Calculated properties

Formula  Space group  Method  Volume of the conventional unit cell (4 atoms) [Å³]  Volume per atom [Å³]
VNbCN  P3m1  DFT (PBEsol)  39.11  9.777